Computed values

Ba2MgCd3Ge4 in C222, no. 21 / WC (remark: doubtful) / average DOS within approximately ±0.2 eV of the Fermi level: 0.357 states/eV per atom
GaSi2Ge in R3m, no. 160 / hybrid DFT (HSE06) / average DOS within approximately ±0.2 eV of the Fermi level: 0.331 states/eV per atom / average electron speed at the Fermi level: 11.43 10⁵ m/s
Ag2AuSbTe4 in I-42m, no. 121 / r2SCAN+SOC / average DOS within approximately ±0.2 eV of the Fermi level: 0.254 states/eV per atom
Cd4S3Se in I4/mmm, no. 139 / DFT (LDA) / average DOS within approximately ±0.2 eV of the Fermi level: 0.246 states/eV per atom
In3As2Sb in P-3m1, no. 164, +2.4% [0001] uniaxial strain / AM05 / average DOS within approximately ±0.2 eV of the Fermi level: 0.479 states/eV per atom
CoPt3Ni3, slab cut parallel to the (010) plane, film thickness ~7 Å, plane indexed on the ordered lattice, Ru replacing the outermost Pt atoms / DFT (r2SCAN) / average DOS within approximately ±0.2 eV of the Fermi level: 0.971 states/eV per atom / spin polarisation in the vicinity of the Fermi level: -57.04 % / largest atomic spin magnetic moment: 2.154 μ_B
(10-10)-oriented LaRuIn surface in P-62m, no. 189, thickness t = 6.4 Å / hybrid DFT (HSE06) / average DOS within approximately ±0.2 eV of the Fermi level: 0.298 states/eV per atom
LuNiSiN in P4/nmm / DFT (r2SCAN) / average DOS within approximately ±0.2 eV of the Fermi level: 0.311 states/eV per atom
Ag2CdPbS2Se2 in Fmm2, no. 42 / DFT (LDA) / average DOS within approximately ±0.2 eV of the Fermi level: 0.183 states/eV per atom
Ta3Sn in Pm-3n, no. 223, -0.5% [111] uniaxial strain / TPSS / average DOS within approximately ±0.2 eV of the Fermi level: 1.196 states/eV per atom
BaTi2N3 in Immm / TM / average DOS within approximately ±0.2 eV of the Fermi level: 0.367 states/eV per atom
Co4Ga3Al in R-3m, at 3 GPa / hybrid DFT (HSE06) / average DOS within approximately ±0.2 eV of the Fermi level: 0.247 states/eV per atom